Calculated properties

r2SCAN meta-GGA predicts that a single copper impurity atom in MnFeCo₆ intermetallic (Amm2) has a solution enthalpy ΔH_sol of copper of 0.32 eV, a solution energy of Cu referenced to its chemical potential at saturation of 0.32 eV, a relaxation volume of the Cu solute of -0.1 Å^3 and an enthalpy of solution at saturation relative to that from the pure element of 0.00 eV.